compound & space group & method & remark & result \\
\hline
CsInTe₂ & C2/c & B3LYP & - & unit cell volume (Z = 16) 3055 Å³ \\
ScIrCoSn & F-43m & DFT-PBEsol & - & unit cell volume 248.9 Å³; number of formula units Z 4 \\
Fe₂Co₃Ni₃ & P-1 & DFT-r2SCAN & - & unit cell volume 87.62 Å³; number of atoms in the cell 8 \\
Pt₃Ag₂ & P-3m1 & SevenNet-l3i5 (machine-learned potential) & - & unit cell volume 81.98 Å³; number of atoms in the cell 5; volume per atom 16.40 Å³ \\
Sr₂BN₂Br & R-3m & DFT-r2SCAN & - & unit cell volume (hexagonal axes, Z = 3) 391.0 Å³; volume per atom 21.72 Å³ \\
MnGa(AsO₄)₂ & C2 & DFT-HSE06 & - & unit cell volume (24 atoms) 369.1 Å³; volume per atom 15.38 Å³ \\
TaW₂Ru & Fm-3m & DFT-PBEsol & - & unit cell volume (16 atoms) 249.1 Å³ \\
PtCo₅Al₆ & Cmmm & DFT-r2SCAN & - & unit cell volume 285.8 Å³; number of atoms in the cell 24 \\
Ca₄SSe₂Te & P-4m2 & PET-OMAD-S (machine-learned potential) & - & unit cell volume (8 atoms) 253.1 Å³ \\
YScTaNbO8 & P2 & MACE-MPA-0 (machine-learned potential) & - & unit cell volume (12 atoms) 151.6 Å³ \\
Ni₄GeSi₃ & Pmn2₁ & DFT-PBEsol & - & unit cell volume (16 atoms) 194.2 Å³ \\
MgBr2 & P-3m1 & DFT-r2SCAN & - & unit cell volume (3 atoms) 83.52 Å³; volume per atom 27.84 Å³ \\
Ni₂S₂ClI & Pmm2 & r2SCAN+rVV10 & - & unit cell volume 121.2 Å³; number of formula units Z 1 \\
HfPdZn₁₁ & C2/m & DFT-r2SCAN & - & unit cell volume (Z = 2) 380.1 Å³ \\
FeV₂Si₂ & P4/mbm & SevenNet-0 (machine-learned potential) & doubtful: it relaxed to a cell whose proportions differ from the given one's by over 8% & unit cell volume (Z = 2) 125.8 Å³ \\
ZnGeN2 & P21/c & DFT-PBE & - & unit cell volume (16 atoms) 198.1 Å³; volume per atom 12.38 Å³ \\
RbCdP & P4/nmm & PET-OMat-S+D3(BJ) (machine-learned potential) & - & unit cell volume 160.6 Å³; number of atoms in the cell 6 \\
B2 RhIn & - & DFT-PBEsol & - & unit cell volume 32.43 Å³; number of formula units Z 1 \\
Nb3Te & Pm-3n & DFT-PBEsol & - & unit cell volume (8 atoms) 142.7 Å³ \\
Y₂Rh₅CuSi₂ & P4/mbm & DFT-r2SCAN & - & unit cell volume 316.0 Å³; number of atoms in the cell 20; volume per atom 15.80 Å³ \\
PdTe₃Se₂ & P2/m & PET-OMAD-S (machine-learned potential) & - & unit cell volume 155.6 Å³; number of atoms in the cell 6; volume per atom 25.94 Å³ \\
BaSrCuZn & R3m & DFT-HSE06 & - & unit cell volume (hexagonal axes) 438.6 Å³; number of formula units Z 3; volume per atom 36.55 Å³ \\
AgCdInS₃ & P1 & DFT-r2SCAN & - & unit cell volume (12 atoms) 298.3 Å³ \\
LiCaPuO₅ & C2/c & DFT-r2SCAN & - & unit cell volume (Z = 4) 441.3 Å³ \\